Calculated properties

compound & symmetry & method & result \\
\hline
tetragonal Sn$_{5}$Mg$_{4}$ & I4/mmm & r2SCAN & average atomic basin volume of magnesium from Bader analysis 12.9 Å^3; average atomic basin volume of tin from Bader analysis 33.8 Å^3 \\
CsMgAsO4 & R-3 & r2SCAN & average atomic basin volume of cesium from Bader analysis 35.2 Å^3; average atomic basin volume of magnesium from Bader analysis 4.7 Å^3; average atomic basin volume of arsenic from Bader analysis 7.6 Å^3; average atomic basin volume of oxygen from Bader analysis 15.8 Å^3 \\
monoclinic Cu$_{3}$(PO$_{4}$)$_{2}$·H$_{2}$O & C2/c & r2SCAN+U & average atomic basin volume of copper from Bader analysis 10.1 Å^3; average atomic basin volume of hydrogen from Bader analysis 1.4 Å^3; average atomic basin volume of phosphorus from Bader analysis 2.7 Å^3; average atomic basin volume of oxygen from Bader analysis 13.8 Å^3 \\
wurtzite-stannite HgCu$_{2}$SiS$_{4}$ & - & r2SCAN & average atomic basin volume of copper from Bader analysis 13.8 Å^3; average atomic basin volume of mercury from Bader analysis 23.1 Å^3; average atomic basin volume of silicon from Bader analysis 6.1 Å^3; average atomic basin volume of sulfur from Bader analysis 24.2 Å^3 \\
triclinic C$_{22}$H$_{16}$N$_{6}$O$_{10}$Zn & P-1 & r2SCAN+rVV10 & average atomic basin volume of zinc from Bader analysis 9.6 Å^3; average atomic basin volume of carbon from Bader analysis 9.6 Å^3; average atomic basin volume of oxygen from Bader analysis 17.1 Å^3; average atomic basin volume of nitrogen from Bader analysis 11.1 Å^3; average atomic basin volume of hydrogen from Bader analysis 4.9 Å^3 \\
rhombohedral Ga$_{5}$Co$_{10}$Mn$_{4}$Cr & R-3m & r2SCAN & average atomic basin volume of chromium from Bader analysis 9.9 Å^3; average atomic basin volume of manganese from Bader analysis 10.3 Å^3; average atomic basin volume of cobalt from Bader analysis 12.1 Å^3; average atomic basin volume of gallium from Bader analysis 11.7 Å^3 \\
monoclinic Au$_{2}$IBr & P2/c & r2SCAN+rVV10 & average atomic basin volume of gold from Bader analysis 26.2 Å^3; average atomic basin volume of iodine from Bader analysis 37.2 Å^3; average atomic basin volume of bromine from Bader analysis 31.7 Å^3 \\
Ca3EuN2I2 & Pm & r2SCAN & average atomic basin volume of calcium from Bader analysis 13.9 Å^3; average atomic basin volume of europium from Bader analysis 20.4 Å^3; average atomic basin volume of nitrogen from Bader analysis 22.2 Å^3; average atomic basin volume of iodine from Bader analysis 40.2 Å^3 \\
(NH4)2Cd3(SO4)3(OH)2·2H2O & Cmc21 & r2SCAN+rVV10 & average atomic basin volume of nitrogen from Bader analysis 14.6 Å^3; average atomic basin volume of hydrogen from Bader analysis 2.4 Å^3; average atomic basin volume of cadmium from Bader analysis 14.4 Å^3; average atomic basin volume of sulfur from Bader analysis 3.5 Å^3; average atomic basin volume of oxygen from Bader analysis 15.6 Å^3 \\
orthorhombic CoZrY$_{2}$ & Pnma & r2SCAN & average atomic basin volume of yttrium from Bader analysis 19.3 Å^3; average atomic basin volume of zirconium from Bader analysis 28.5 Å^3; average atomic basin volume of cobalt from Bader analysis 28.7 Å^3 \\
trigonal Al$_{2}$Pd$_{3}$NiZr$_{2}$ & P3m1 & r2SCAN & average atomic basin volume of zirconium from Bader analysis 14.0 Å^3; average atomic basin volume of nickel from Bader analysis 18.1 Å^3; average atomic basin volume of palladium from Bader analysis 22.8 Å^3; average atomic basin volume of aluminum from Bader analysis 8.6 Å^3 \\
cubic LuKRb$_{2}$I$_{6}$ & Fm-3m & r2SCAN+rVV10 & average atomic basin volume of rubidium from Bader analysis 37.5 Å^3; average atomic basin volume of potassium from Bader analysis 19.7 Å^3; average atomic basin volume of lutetium from Bader analysis 14.8 Å^3; average atomic basin volume of iodine from Bader analysis 59.0 Å^3 \\